formula & space group & system & functional & result \\
\hline
As1 Bi3 Ga4 & I-42m, no. 121 & on the lattice of Ga4AsSb3 & HSE06 hybrid DFT & lowest zone-center optical phonon frequency (negative if imaginary) 34.40 cm^-1 \\
VIrCo & P63/mmc & - & SG4 & lowest zone-center optical phonon frequency (negative if imaginary) 121.1 cm^-1 \\
Ba1 Ga2 In2 Mg4 Sr1 & Amm2, no. 38 & - & r2SCAN meta-GGA & lowest zone-center optical phonon frequency (negative if imaginary) 66.53 cm^-1 \\
RhNi3 & I4/mmm & - & r2SCAN meta-GGA & lowest zone-center optical phonon frequency (negative if imaginary) 190.6 cm^-1 \\
At1 H4 N1 & Imm2, no. 44 & - & DFT (PBEsol) & lowest zone-center optical phonon frequency (negative if imaginary) -83.94 cm^-1; mean electronic dielectric constant ε_∞ 3.292; static refractive index n(0) averaged over directions 1.814 \\
Cd3 S1 Te2 & Imm2, no. 44 & - & PBEsol+D3(BJ) & lowest zone-center optical phonon frequency (negative if imaginary) 28.24 cm^-1 \\
Ba4 Ca1 Te5 & R-3m, no. 166 & - & DFT (PBEsol) & lowest zone-center optical phonon frequency (negative if imaginary) 35.97 cm^-1; mean electronic dielectric constant ε_∞ 6.451; static refractive index n(0) averaged over directions 2.540 \\
Pb4 S4 Se1 Sn1 & R3m, no. 160 & - & SevenNet-l3i5 (machine-learned potential) & lowest zone-center optical phonon frequency (negative if imaginary) 18.98 cm^-1 \\
Mg1 Ni2 Sb1 & Fm-3m, no. 225 & - & SevenNet-0 (machine-learned potential) & lowest zone-center optical phonon frequency (negative if imaginary) 100.5 cm^-1 \\
Cl1 Sb1 Se1 & C2/m, no. 12 & +1% biaxial strain in the (100) plane & HSE06+D3 & lowest zone-center optical phonon frequency (negative if imaginary) -53.21 cm^-1 \\
Bi1 La1 Zr1 & P4/nmm, no. 129 & - & DFT (PBEsol) & lowest zone-center optical phonon frequency (negative if imaginary) 60.27 cm^-1 \\
C1 Hf4 Mg2 N1 & P-3m1, no. 164 & - & MACE-MPA-0 (machine-learned potential) & lowest zone-center optical phonon frequency (negative if imaginary) 22.51 cm^-1 \\
NSe & C2/c & at 0.5 GPa & HSE06+D3(BJ) & lowest zone-center optical phonon frequency (negative if imaginary) 44.66 cm^-1 \\
Co1 Cr2 & Fd-3m, no. 227 & -1.5% biaxial strain in the (111) plane & HSE06 hybrid DFT & lowest zone-center optical phonon frequency (negative if imaginary) -244.8 cm^-1 \\
NaLiTa2S4 & P-3m1 & -1.5% biaxial strain in the (0001) plane, other dimensions held & DFT (PBEsol) & lowest zone-center optical phonon frequency (negative if imaginary) 47.99 cm^-1 \\
Ge3 Si6 Sn1 & I-4m2, no. 119 & -1% uniaxial strain along [110] & PET-MAD-S 1.6 (machine-learned potential) & lowest zone-center optical phonon frequency (negative if imaginary) 67.13 cm^-1 \\
Ca1 Li2 Rb2 Se4 Zn1 & C222, no. 21 & +1.12% shear strain between [010] and [001] & r2SCAN meta-GGA & lowest zone-center optical phonon frequency (negative if imaginary) 45.06 cm^-1; mean electronic dielectric constant ε_∞ 4.022; static refractive index n(0) averaged over directions 2.006 \\
KRbO & P4/nmm & - & HSE06 hybrid DFT & lowest zone-center optical phonon frequency (negative if imaginary) -51.07 cm^-1 \\
A15 Ta3Au & Pm-3n, no. 223 & - & HSE06 hybrid DFT & lowest zone-center optical phonon frequency (negative if imaginary) 80.45 cm^-1 \\
γ-TiAl & - & +2.4% shear strain between [001] and [110] & HSE06 hybrid DFT & lowest zone-center optical phonon frequency (negative if imaginary) 269.6 cm^-1 \\
As1 Cu3 S1 Se3 & R3m, no. 160 & at 2 GPa & DFT (PBEsol) & lowest zone-center optical phonon frequency (negative if imaginary) 54.58 cm^-1 \\
K2TeO4 & I-42m & - & r2SCAN meta-GGA & lowest zone-center optical phonon frequency (negative if imaginary) 65.63 cm^-1; mean electronic dielectric constant ε_∞ 2.026; static refractive index n(0) averaged over directions 1.423; birefringence n_∥ − n_⊥ relative to the optic axis -0.004 \\
Al2 Ba1 Bi2 O7 & R32, no. 155 & - & AM05 & lowest zone-center optical phonon frequency (negative if imaginary) -26.91 cm^-1 \\
Ca1 Cd1 O1 Se1 & P63mc, no. 186 & - & SG4 & lowest zone-center optical phonon frequency (negative if imaginary) 44.73 cm^-1 \\
Mo2GaC MAX phase & P63/mmc & +1% biaxial strain in the (0001) plane & r2SCAN meta-GGA & lowest zone-center optical phonon frequency (negative if imaginary) 82.01 cm^-1 \\
Au9 In1 Sb2 & P-3m1, no. 164 & - & MACE-MPA-0 (machine-learned potential) & lowest zone-center optical phonon frequency (negative if imaginary) 17.56 cm^-1 \\
C1 Ta2 Zr1 & Cmmm, no. 65 & +2% biaxial strain in the (001) plane & r2SCAN meta-GGA & lowest zone-center optical phonon frequency (negative if imaginary) 112.5 cm^-1 \\
Sb4TeSe5 & Cm & - & r2SCAN+D3(BJ) & lowest zone-center optical phonon frequency (negative if imaginary) 37.73 cm^-1 \\
antiperovskite Ca3SnO & Pm-3m & -1.5% uniaxial strain along [111] & CHGNet 0.3.0 (machine-learned potential) & lowest zone-center optical phonon frequency (negative if imaginary) -210.5 cm^-1 \\
Fr1 H1 Ni1 & Cmcm, no. 63 & on the lattice of FrPdH & r2SCAN meta-GGA & lowest zone-center optical phonon frequency (negative if imaginary) 15.97 cm^-1 \\
Nb2 Ta1 W3 & P4/mmm, no. 123 & - & r2SCAN meta-GGA & lowest zone-center optical phonon frequency (negative if imaginary) 67.45 cm^-1 \\
Br2 Fr2 K2 O1 & I4/mmm, no. 139 & on the lattice of Fr2K2OI2 & r2SCAN meta-GGA & lowest zone-center optical phonon frequency (negative if imaginary) 26.99 cm^-1; mean electronic dielectric constant ε_∞ 2.691; static refractive index n(0) averaged over directions 1.641 \\